Simulation summary

Formula & Space group & Functional & Result \\
\hline
CaPd$_{2}$As$_{2}$ & No. 139 & r2SCAN meta-GGA & volume of the unit cell (Z = 2) 190.0 Å³; volume per atom 19.00 Å³ \\
GeC7 & P-43m & GFN1-xTB (tight binding) & volume of the unit cell (Z = 1) 57.07 Å³ \\
CsAu3S2 & Cmcm & r2SCAN+rVV10 & volume of the unit cell 765.1 Å³; number of formula units Z 4 \\
BaSnO$_{2}$S & No. 123 & GGA-PBEsol & volume of the unit cell (5 atoms) 89.23 Å³ \\
In2Al2AsSb3 & P-4m2 & GAM & volume of the unit cell 261.4 Å³; number of formula units Z 1; volume per atom 32.68 Å³ \\
Sc$_{2}$PtO$_{2}$ & No. 139 & SevenNet-l3i5 (machine-learned potential) & volume of the unit cell 144.7 Å³; number of atoms in the cell 10 \\
InCrSe$_{2}$ & No. 160 & r2SCAN meta-GGA & volume of the unit cell (hexagonal axes, Z = 3) 274.1 Å³; volume per atom 22.84 Å³ \\
Y3BiO4Se2 & Amm2 & r2SCAN meta-GGA & volume of the unit cell (Z = 2) 356.2 Å³ \\
C$_{3}$H$_{7}$N$_{2}$NaO$_{5}$ & No. 19 & r2SCAN+rVV10 & volume of the unit cell 637.2 Å³; number of formula units Z 4 \\
NaBaYF$_{6}$ & No. 190 & r2SCAN meta-GGA & volume of the unit cell 250.2 Å³; number of formula units Z 2 \\
Mg$_{2}$GeZn$_{2}$O$_{5}$ & No. 160 & MACE-MPA-0 (machine-learned potential) & volume of the unit cell (hexagonal axes) 391.8 Å³; number of atoms in the cell 30 \\
face-centered cubic Ti & - & EAM (force field) & volume of the unit cell 71.69 Å³; number of atoms in the cell 4 \\
ScIn$_{3}$S$_{6}$ & No. 11 & HSE06 hybrid DFT & volume of the unit cell (Z = 2) 417.3 Å³; volume per atom 20.86 Å³ \\
Co$_{9}$AuSn$_{2}$ & No. 164 & GGA-PBEsol & volume of the unit cell 149.7 Å³; number of atoms in the cell 12 \\
In$_{4}$P$_{3}$Cl$_{3}$ & No. 8 & MACE-MPA-0 (machine-learned potential) & volume of the unit cell 528.9 Å³; number of atoms in the cell 20 \\
Sr4AsP & Cmcm & r2SCAN meta-GGA & volume of the unit cell 768.0 Å³; number of formula units Z 4; volume per atom 32.00 Å³ \\
Na4In3RhSe8 & R-3m & r2SCAN meta-GGA & volume of the unit cell (hexagonal axes) 1113 Å³; number of atoms in the cell 48 \\
Zr3NbMg2C2 & P-6m2 & GGA-PBEsol & volume of the unit cell 284.8 Å³; number of atoms in the cell 16 \\
Nb$_{4}$SiCN$_{2}$ & No. 139 & r2SCAN meta-GGA & volume of the unit cell (16 atoms) 198.4 Å³ \\
MnFeCo$_{3}$Ni$_{3}$ & No. 66 & vdW-DF2 & volume of the unit cell (Z = 4) 383.3 Å³ \\
chalcopyrite CuFeS$_{2}$ & - & HSEsol & volume of the unit cell 287.2 Å³; number of formula units Z 4 \\
Zr$_{2}$Pt$_{2}$GaAl & No. 38 & r2SCAN meta-GGA & volume of the unit cell 206.4 Å³; number of formula units Z 2; volume per atom 17.20 Å³ \\
Zn6SSe4Te & P3m1 & Stillinger-Weber (force field) & volume of the unit cell (12 atoms) 281.1 Å³ \\
Ag$_{2}$SbScSe$_{4}$ & No. 40 & GGA-PBEsol & volume of the unit cell 887.9 Å³; number of formula units Z 4 \\